## Mg4PS4Sc in Cmmm, no. 65
DFT-r2SCAN results
mean electron mass: 0.23 electron masses

## NaTlO2 in R-3m
MS2 results
mean electron mass: 0.23 electron masses

## zinc-blende beryllium telluride, +0.5% uniaxial strain along [111]
DFT-PBEsol results
mean electron mass: 0.34 electron masses

## AlIn2N3 in P-3m1, no. 164, +1.2% uniaxial strain along [0001]
DFT-PBEsol results
mean electron mass: 0.13 electron masses

## CsRb7O4 in R3m
DFT-PBEsol results
mean electron mass: 0.34 electron masses

## SeTeW in P-6m2, no. 187, +1.5% biaxial strain in the (0001) plane, other dimensions held
r2SCAN+D3(BJ) results
mean electron mass: 0.42 electron masses

## zinc-blende boron phosphide
DFT-PBE results
mean electron mass: 0.31 electron masses
measured: electron mass 0.67 m_e (zincblende, 300 K)

## O3-NaO2Rh, -1.5% biaxial strain in the (0001) plane
WC results
mean electron mass: 0.81 electron masses

## cristobalite-type boron arsenate, at 5 GPa
DFT-PBEsol results
mean electron mass: 0.64 electron masses

## ClHPb in P4/nmm, no. 129
DFT (LDA) results
mean electron mass: 0.23 electron masses

## KMgAs in P4/nmm
DFT-PBEsol results
mean electron mass: 0.14 electron masses

## NaNCO in R3m
vdW-DF2 results
mean electron mass: 0.60 electron masses